Simulation summary

CaLa₄Pt₄ (space group I4/m); r2SCAN; unscreened Drude plasma frequency ħω_p: 3.42 eV; smallest principal Drude plasma energy ħω_p: 2.95 eV; energy of the lowest plasmon mode: 11.24 eV; plasmonic FOM (−Re ε/Im ε) at 633 nm: 0.67; solar energy absorption of an opaque layer: 45 %; fraction of daylight transmitted by a 10-nm-thick film: 49 %
sodium hydrogen sulfate (space group P2₁/c); r2SCAN; single-crystal elastic constant C11: 48.3 GPa; single-crystal elastic constant C12: 24.7 GPa; single-crystal elastic constant C13: 21.8 GPa; single-crystal elastic constant C22: 40.3 GPa; single-crystal elastic constant C23: 24.8 GPa; single-crystal elastic constant C33: 48.8 GPa
TiSiO4 (space group Cmmm); PBEsol; volume: 9 Å^3/atom
Rb₂PtSe₂ (space group Immm); PBEsol; lowest ω_opt(Γ) (< 0 if imaginary): 53.84 cm^-1
K₃O(NO₂) (space group I4cm); r2SCAN; electron–LO-phonon coupling constant α_e: 5.97; Fröhlich coupling constant α for holes: 3.33; polaron binding energy E_p (holes): 110 meV; mean LO phonon frequency ω_LO: 31 meV
AgCuInGaTe₄ (space group I4̄), missing Ga atom, defect formation energy minimized over growth conditions; r²SCAN+rVV10 with HSE06 band edges (remark: further charges may be stable); defect formation energy at the valence band maximum (q = 0): 1.66 eV; defect formation energy at the valence band maximum (q = -1): 2.12 eV; defect formation energy at the valence band maximum (q = -2): 2.41 eV; defect formation energy at the valence band maximum (q = -3): 3.08 eV
Ag₂CdSiTe₄ (space group I4̄2m), temperature: 300; r2SCAN; lattice thermal conductivity along the c axis at 300 K (BTE, r2SCAN): 0.87 W/mK
4Hb-tantalum diselenide (space group P6₃/mmc); HSE06; calculated electronic band gap: 0.0 eV; vs measured: TaSe2 (2H, P63/mmc): band gap 0 eV (a metal, no gap)
La₄N₂F (space group P3̄m1); PBEsol; formation enthalpy: -1.6 eV per atom
MgRh2Cu (space group C2/m); r2SCAN; calculated electronic band gap: 0.0 eV
MnCoPt₆ (space group P4/mmm); r2SCAN; plasma energy: 4.82 eV; r.m.s. Fermi speed: 3.99 ×10⁵ m/s; ρ_0 × λ: 9.04 ×10⁻¹⁶ Ω m²; lowest Drude plasma frequency: 4.33 eV; highest plasma frequency ω_p in any direction: 5.04 eV; product of bulk resistivity and mean free path (ρ_0λ) along the optimal axis: 8.42 ×10⁻¹⁶ Ω m²
Sr₄LaTe₅ (space group I4/mmm); r²SCAN+rVV10 (remark: metallic, and in good metals electrons carry most of the heat); B/G: 1.66; longitudinal acoustic velocity: 3.77 km/s; sound velocity v_T (shear mode): 2.18 km/s; Debye-averaged speed of sound: 2.42 km/s; θ_D: 218 K; lower limit of lattice thermal conductivity: 0.41 W/mK
Pd₄Pt₃In (space group C2/m); r2SCAN; shear modulus μ: 59.8 GPa; tensile modulus: 163 GPa; negative ratio of transverse to axial strain: 0.37; ρ: 15 g/cm^3; incompressibility K: 202 GPa; Ranganathan–Ostoja-Starzewski anisotropy index: 0.66
NpGa₂ (0001) surface (space group P6/mmm), outermost layer Np, subsurface 2 Ga and, on the other side, outermost layer 2 Ga, subsurface Np; r2SCAN; average surface energy of the two slab faces: 1.63 J m⁻²; average tensile surface stress (τ_11 + τ_22)/2: -0.8 N/m
Rb₂MoWBr₁₂ (space group R3̄m); BEEF-vdW (remark: doubtful: the cells may be in different spin or electronic states, so their differences needn't come from the stated change); RbWBr₆–RbMoBr₆ mixing energy (R3̄m endmembers as reference): -14.75 meV per atom
CaScB₁₂ (space group P4/mmm); r2SCAN; mean Bader basin volume V_Bader of Ca: 12.9 Å3; mean Bader basin volume V_Bader of Sc: 12.5 Å3; mean Bader basin volume V_Bader of B: 9.3 Å3